r2SCAN+rVV10 run on GdYCBr₂ (P3m1) finished: exfoliation energy = 14.9 meV/Å², exfoliation energy = 37 meV/atom, exfoliation energy from a better stacking = 15.2 meV/Å², layer step in vacuum level = 0.18 eV
r2SCAN+rVV10 run on SrBi2O4 (C2/m) finished: exfoliation energy = 21.7 meV/Å²
r2SCAN+rVV10 run on CaHg₃Br₈ (R-3m) finished: exfoliation energy = 12.2 meV/Å², exfoliation energy = 58 meV/atom, layer ionisation energy = 7.37 eV, layer electron affinity = 4.77 eV
r2SCAN+rVV10 run on As₂O₃ (P2₁), layer: kind 1 of 2 finished: exfoliation energy = 17.6 meV/Å², exfoliation energy = 64 meV/atom, layer ionisation energy = 6.34 eV, layer electron affinity = 2.16 eV
r2SCAN+D4 run on Sb₂Te₂S (R-3m), orbitals: S Sb Te finished: exfoliation energy = 16.0 meV/Å², share of S s at the top of a free layer's filled states = 0.00 %, share of S p at the top of a free layer's filled states = 23 %, share of Sb s at the top of a free layer's filled states = 20 %, share of Sb p at the top of a free layer's filled states = 2 %, share of Te s at the top of a free layer's filled states = 0.00 %
r2SCAN+rVV10 run on MnFeTe₄ (P2/m) finished: exfoliation energy = 25.6 meV/Å², exfoliation energy = 112 meV/atom, layer states at Fermi level = 0.53 per eV per atom, layer work function = 4.80 eV, layer net moment = 5.07 μB per formula unit
r2SCAN+rVV10 run on HfTe₂ (P6₃mc) finished: exfoliation energy = 18.5 meV/Å², exfoliation energy = 85 meV/atom, layer states at Fermi level = 0.15 per eV per atom, layer band overlap = 0.05 eV, layer work function = 4.82 eV
r2SCAN+D4 run on HfTeSe (P2₁/m) finished: exfoliation energy = 13.7 meV/Å², exfoliation energy without the dispersion term = 3.62 meV/Å²
r2SCAN+rVV10 run on NbWS₄ (Pm) finished: exfoliation energy = 24.8 meV/Å², exfoliation energy without the dispersion term = 5.45 meV/Å²